First-principles data

CsBeNiF<sub>6</sub> in Imma, No. 74
functional: PBE+U
volume of the conventional unit cell: 477.4 Å³
number of atoms in the cell: 36

Ta<sub>4</sub>NbTiC<sub>4</sub> in C2/m, No. 12
functional: PET-OMat-S (machine-learned potential)
volume of the conventional unit cell: 255.0 Å³
number of formula units Z: 2
volume per atom: 12.75 Å³

Fe<sub>4</sub>RuSi<sub>5</sub> in P4/mmm, No. 123
functional: DFT-r2SCAN
volume of the conventional unit cell (10 atoms): 106.4 Å³

Cs<sub>2</sub>SiH<sub>6</sub> in Fm-3m, No. 225
functional: DFT-r2SCAN
volume of the conventional unit cell (Z = 4): 619.4 Å³

AcBi12Sc11O36 in P1
functional: DFT-r2SCAN
volume of the conventional unit cell (Z = 1): 840.0 Å³

Sn<sub>5</sub>GeC<sub>4</sub> in Imm2, No. 44
functional: PET-MAD-S 1.6 (machine-learned potential)
volume of the conventional unit cell: 357.4 Å³
number of atoms in the cell: 20

Li<sub>2</sub>PtP<sub>2</sub>O<sub>7</sub> in Imma, No. 74
functional: PET-OMat-S (machine-learned potential)
volume of the conventional unit cell: 625.7 Å³
number of formula units Z: 4

K<sub>2</sub>OsO<sub>2</sub>F<sub>4</sub> in C2/m, No. 12
functional: DFT-PBEsol
remark: doubtful: two programs disagree under PBEsol
volume of the conventional unit cell (Z = 2): 259.2 Å³

LaMn<sub>3</sub>Co<sub>9</sub>B<sub>6</sub> in R3m, No. 160
functional: DFT-r2SCAN
volume of the conventional unit cell (hexagonal axes, 57 atoms): 589.4 Å³

VCoNi2 in P4/mmm
functional: DFT-r2SCAN
volume of the conventional unit cell: 43.48 Å³
number of formula units Z: 1
volume per atom: 10.87 Å³

TiCr<sub>2</sub>Ir<sub>3</sub> in P6<sub>3</sub>/mmc, No. 194
functional: DFT-r2SCAN
volume of the conventional unit cell (Z = 2): 169.2 Å³

HgZn<sub>3</sub>S<sub>3</sub>Se in Cm, No. 8
functional: Stillinger-Weber (force field)
volume of the conventional unit cell: 346.6 Å³
number of formula units Z: 2

Ca<sub>2</sub>N<sub>2</sub>H in C2/c, No. 15
functional: PET-OMat-S (machine-learned potential)
volume of the conventional unit cell: 300.1 Å³
number of atoms in the cell: 20

TaAl<sub>4</sub> in I4/m, No. 87
functional: MACE-MPA-0 (machine-learned potential)
volume of the conventional unit cell: 155.4 Å³
number of formula units Z: 2

NbP in Cmcm, No. 63
functional: PET-OMat-S (machine-learned potential)
volume of the conventional unit cell: 124.4 Å³
number of atoms in the cell: 8

WMo in Cmme, No. 67
functional: DFT-PBEsol
volume of the conventional unit cell: 124.2 Å³
number of formula units Z: 4